Calculations on the molybdenum rhenium sulfide MoReS6 (space group No. 83) with PBE yield a unit cell volume of 166.1 Å³ and a number of formula units Z of 1.